Simulation summary

compound	symmetry	theory	result
Cs₂BiBr₅	Pnma, orthorhombic	r²SCAN+rVV10	shortest Bi–Br bond length 2.84 Å; shortest Cs–Br bond length 3.53 Å
MgPdPt14	P4/mmm	DFT-r2SCAN	d_NN(Pt–Pt) 2.76 Å; shortest Mg–Pt bond length 2.77 Å; shortest Pd–Pt bond length 2.77 Å
Mg₇Ga₃	C2/m, monoclinic	DFT-r2SCAN	shortest Mg–Ga bond length 2.79 Å
BaZn2F6	P-31m	DFT-r2SCAN	shortest Zn–F bond length 2.03 Å; shortest Ba–F bond length 2.62 Å
MgZr4O9	C2/m	DFT-r2SCAN	shortest Mg–O bond length 1.88 Å; shortest Zr–O bond length 2.02 Å
BaAgSnTe₃	P2₁/m, monoclinic	r²SCAN+rVV10	shortest Ag–Te bond length 2.85 Å; shortest Sn–Te bond length 2.99 Å; shortest Ba–Te bond length 3.50 Å
Mg2Co2Si	P4/mbm	DFT-r2SCAN	shortest Co–Si bond length 2.24 Å; shortest Mg–Co bond length 2.64 Å
CaAuAl	P4/nmm	DFT-r2SCAN	shortest Au–Al bond length 2.61 Å; shortest Ca–Au bond length 3.15 Å
Ni2AuAl	P4/mmm	DFT-r2SCAN	shortest Ni–Al bond length 2.44 Å; shortest Ni–Au bond length 2.68 Å
Sr₂IrPt₃Ge₄	P4̄m2, tetragonal	DFT-r2SCAN	shortest Pt–Ge bond length 2.53 Å; shortest Ir–Ge bond length 2.54 Å; shortest Sr–Pt bond length 3.27 Å
C₁₆H₁₈NPS₂	P1̄, triclinic	r²SCAN+rVV10	shortest H–N bond length 1.02 Å; shortest C–H bond length 1.08 Å; shortest C–N bond length 1.32 Å; d_NN(C–C) 1.39 Å; shortest C–S bond length 1.66 Å; shortest C–P bond length 1.80 Å
MgAlBO4	Pnma	DFT-r2SCAN	shortest B–O bond length 1.44 Å; shortest Al–O bond length 1.85 Å; shortest Mg–O bond length 2.03 Å
In₂CrBr₈	C2/m, monoclinic	r²SCAN+U+rVV10	shortest In–Br bond length 2.47 Å; shortest Cr–Br bond length 2.58 Å
ordered Mg₀.₂₅Zn₀.₇₅Au	P4/mmm, tetragonal	DFT-r2SCAN	shortest Au–Zn bond length 2.72 Å; shortest Mg–Au bond length 2.78 Å
LiLaNp2O8	Cmmm	DFT-r2SCAN	shortest Np–O bond length 1.92 Å; shortest Li–O bond length 2.23 Å; shortest La–O bond length 2.40 Å
HgTeO3	P-1	DFT-r2SCAN	shortest Te–O bond length 1.87 Å; shortest Hg–O bond length 2.07 Å